Q: What does PBEsol give for orthorhombic GeSiC3 in Imm2?
A: The volume of the conventional unit cell is 198.2 Å³ and the number of formula units Z is 4.

Task: estimate the TM result for rhombohedral cesium iridium selenide CsIrSe2 in R3m.
Answer: volume of the conventional unit cell (hexagonal axes, 12 atoms) 301.2 Å³ and volume per atom 25.10 Å³

Q: What does r²SCAN give for trigonal magnesium scandium sulfide MgSc2S3 in P-3m1?
A: The volume of the conventional unit cell (Z = 1) is 106.7 Å³.

Task: estimate the MACE-MPA-0 (machine-learned potential) result for L12 NbRu3 in Pm-3m.
Answer: volume of the conventional unit cell (Z = 1) 60.28 Å³ and volume per atom 15.07 Å³